Computed values

crystal, theory, remark, result
amorphous 87.6ZnO–12.4In2O3 (mol%), r2SCAN+rVV10, a learned potential made the glass, mean Born charge of In 3.14 e; mean Born charge of O -2.09 e; mean Born charge of Zn 2.09 e
amorphous 88.3SiO2–11.7B2O3 (mol%), r2SCAN+rVV10, a learned potential made the glass; the cells have voids, mean Born charge of B 2.20 e; mean Born charge of O -1.58 e; mean Born charge of Si 3.21 e
amorphous 53.7HfO2–32ZrO2–7.4Ta2O5–6.9Al2O3 (mol%), r2SCAN+rVV10, a learned potential made the glass, mean Born charge of Al 3.16 e; mean Born charge of Hf 4.99 e; mean Born charge of O -2.45 e; mean Born charge of Ta 5.89 e; mean Born charge of Zr 5.12 e
a-Si0.75B0.25O0.495N0.92, r2SCAN+rVV10, a learned potential made the glass, mean Born charge of B 2.05 e; mean Born charge of N -2.19 e; mean Born charge of O -1.85 e; mean Born charge of Si 3.24 e
amorphous Si61Al30Ge9 oxide, r2SCAN+rVV10, a learned potential made the glass, mean Born charge of Al 2.67 e; mean Born charge of Ge 3.20 e; mean Born charge of O -1.65 e; mean Born charge of Si 3.21 e
amorphous B63H30N7 at 1.746 g/cm³, r2SCAN+rVV10, a learned potential made the glass, mean Born charge of B 0.25 e; mean Born charge of H -0.12 e; mean Born charge of N -1.89 e
amorphous 59.6SiO2–34MgO–6.4Y2O3 (mol%), r2SCAN+rVV10, a learned potential made the glass, mean Born charge of Mg 2.04 e; mean Born charge of O -1.74 e; mean Born charge of Si 3.11 e; mean Born charge of Y 3.55 e
amorphous 57.1SnO2–33GeO2–9.9In2O3 (mol%), r2SCAN+rVV10, a learned potential made the glass, mean Born charge of Ge 3.69 e; mean Born charge of In 3.44 e; mean Born charge of O -2.02 e; mean Born charge of Sn 4.10 e
amorphous 94.7TiO2–5.3Bi2O3 (mol%), r2SCAN+rVV10, a learned potential made the glass, mean Born charge of Bi 4.81 e; mean Born charge of O -2.69 e; mean Born charge of Ti 5.31 e
amorphous 80.2SiO2–19.8Li2O (mol%), r2SCAN+rVV10, a learned potential made the glass, mean Born charge of Li 1.05 e; mean Born charge of O -1.64 e; mean Born charge of Si 3.16 e
amorphous 75.8TiO2–24.2La2O3 (mol%), r2SCAN+rVV10, a learned potential made the glass, mean Born charge of La 4.41 e; mean Born charge of O -2.54 e; mean Born charge of Ti 4.70 e